SbClF2 [P21/m] by r2SCAN+D3 => cell volume V (8 atoms) 161.8 Å³